Calculated properties

At the r²SCAN with HSE06 band edges level, the point defect Al_Ti in orthorhombic CaTi2O5 [Pbam] (site multiplicity 4, Wyckoff letter e, coordinates 0 0 0.24) (remark: further charges may be stable) shows an emission linewidth at 300 K for electron capture by the 0 charge state of 0.71 eV. At the HSE06 level, the point defect Ba_C in 4H-silicon carbide [P63mc] (Wyckoff site 2b, x = 1/3, y = 2/3, z = 0.44) (remark: further charges may be stable) shows an emission linewidth at 300 K for hole capture by the +1 charge state of 0.30 eV. At the r²SCAN with HSE06 band edges level, the point defect Ga_Ge in alpha-cristobalite germanium dioxide shows an emission linewidth at 300 K for electron capture by the 0 charge state of 0.70 eV. At the r²SCAN+rVV10 with HSE06 band edges level, the point defect v_Se in monoclinic InSbSe [Pm] (site 1b, x/a = 0.08, y/b = 0.5, z/c = 0.81) shows an emission linewidth at 300 K for hole capture by the -1 charge state of 0.21 eV.